Simulation summary

compound; space group; case; observed; theory; remark; energy of formation [eV/atom]
Ga2AlSbAs2; Cm; -; -; MS-PBEl; doubtful: it includes the strain energy of another functional's geometry; -0.3
Ga3AlN4; P3m1; -; -; r²SCAN; -; -0.9
CsMo6Te7; R-3; -; -; r²SCAN; -; -0.5
Sr2Na4SeS3; Cm; -; -; BEEF-vdW; -; -1.6
NaIn2Br3; Immm; -; -; LDA; -; -1.2
SrCuTeF; P2_1/m; treated as non-magnetic; -; r²SCAN; -; -2.1
Sr6AgIn5; Cmmm; -; -; r²SCAN; -; -0.5
Hg2BC2; I4/mmm; -; -; HSE06; -; 1.3
BaRh2Sn; P6_3/mmc; -; -; OFR2; doubtful: it includes the strain energy of another functional's geometry; -0.4
CaV2O6; C2/m; -; formation enthalpy = -2335.5 kJ/mol (298 K); r²SCAN; -; -2.8
Mn3Co2; R-3m; -; -; r²SCAN; -; -0.1
CsKPo; P4/nmm; -; -; r2SCAN+rVV10; -; -1.1
W2Ni4Al3Ge3; I4/mmm; -; -; PBEsol; -; -0.1
Co2NbMoS6; P1; -; -; r2SCAN+rVV10; -; -0.7
HgSn4Se5; I4/m; -; -; PET-MAD-S 1.6 (machine-learned potential); -; -0.4
Sr2TiNbO6; C2/m; -; -; HSE06; doubtful: it includes the strain energy of another functional's geometry; -3.1
Sc2MgIr2Sb2; P-4m2; -; -; r²SCAN; -; -0.8
Hf2Zr8Ti; C2/m; -; -; r²SCAN; -; 0.1
SrAl2Te4; I422; -; -; HSE06+D3; -; -1.0
Hg2Zn4SeTe5; P3m1; -; -; r²SCAN; -; -0.4
Na3U2TaN6; C2/m; -; -; r²SCAN; -; -1.2
SnSTe; Aem2; -; -; r2SCAN+rVV10; -; -0.3
NiGe2; Fm-3m; -; -; rSCAN; -; -0.1
ScGa4N5; R3m; -; -; r²SCAN; -; -0.7
Tl3TaS4; I-43m; -; -; r²SCAN; -; -0.8
Cu2RuO6; P6_3/mcm; -; -; r²SCAN; -; -0.5
ZrV2N; P4/nmm; -; -; r2SCAN+SOC; -; -1.0
Ti3RhIr8; P2/m; -; -; HSE06; -; -0.9
AuNiS2; R-3m; -; -; HSE06; -; -0.2
HfV4W; F-43m; -; -; r²SCAN; -; 0.0
Na2Li2Cd2Se3S; C2; -; -; mBEEF; doubtful: it includes the strain energy of another functional's geometry; -1.0
La2MgRh0.75Ti0.25O6; P2_1/c; random mixed crystal; -; r²SCAN; -; -3.0